Y7FeBr12 (space group No. 2) | r2SCAN+rVV10 | energy above hull 0.0 meV/atom | cohesive energy 4.41 eV/atom | density 4.50 g/cm³
SrAs2O6 (space group C2/c) | HSE06 | calculated least direct gap 4.86 eV | calculated band gap with spin-orbit coupling 4.86 eV
MgNiZn (space group No. 74) | PET-OMat-S (machine-learned potential) | volume 15 Å³ per atom
Fe7Pt (space group No. 139) | SevenNet-0 (machine-learned potential) | bulk modulus 205 GPa
Na4Mn2O5 (space group No. 70), T/K = 600 | r2SCAN+U | frequency below which heat is carried (50%) 95 cm-1 | frequency below which heat is carried (90%) 242 cm-1
LaPt2Zn4 (space group P42/mnm) | r2SCAN | states at the Fermi level 0.40 per eV per atom
YTaO4 (001)/Sr3V2O8 (01-12) interface | r2SCAN+rVV10 with HSE06 band edges | valence offset (film less substrate) -0.25 eV | conduction offset (film less substrate) 0.15 eV
Rb2CdZnSb2 (space group No. 187) | PBEsol | shear modulus (Hill average) 15.65 GPa | Young's modulus (Hill average) 38.80 GPa | elastic constant C11 70.39 GPa | elastic constant C12 28.47 GPa | elastic constant C13 7.70 GPa | elastic constant C33 27.62 GPa
VRh2Zn (space group No. 123) | r2SCAN | interband ε2 (0.5 eV) 60 | interband ε2 (0.75 eV) 46 | interband ε2 (1 eV) 42 | interband ε2 (1.25 eV) 33 | interband ε2 (1.5 eV) 31 | interband ε2 (2 eV) 35
La6Ge2PN (space group P21/c) | r2SCAN+rVV10 | plasma frequency 1.07 eV | rms Fermi velocity 1.71 ×10⁵ m/s | resistivity times mean free path 80.8 ×10⁻¹⁶ Ω m² | lowest plasma frequency 0.89 eV | highest plasma frequency 1.16 eV | resistivity times mean free path along best axis 70.5 ×10⁻¹⁶ Ω m²
Bi2TeS2 (space group No. 160) | r2SCAN and r2SCAN+rVV10 (remark: signs depend on the cell's orientation) | Pockels coefficient (r33) -8.78 pm/V | Pockels coefficient (r51) -4.45 pm/V | Pockels coefficient (r22) -1.39 pm/V | Pockels coefficient (r13) -0.97 pm/V
CsAgZrS3 (space group No. 63) | r2SCAN | net magnetic moment 0.0 μB per atom
ZrNbMn4 (space group No. 160) | r2SCAN | log moment slope with log volume 1.51 | hydrostatic bulk modulus 86.5 GPa
CaMg2N2 (0001) with a TiN (100) overlayer | r2SCAN+rVV10 | shortest distance across 1.95 Å | interface dipole 1.10 eV
C24H20O4PRe (space group No. 82) | r2SCAN+rVV10 | hole mass (in the ab plane) 21 m_e | hole mass (along c) 9.5 m_e
Sc2ZnHfO6 (space group No. 146) | r2SCAN | mean electron effective mass 1.57 electron masses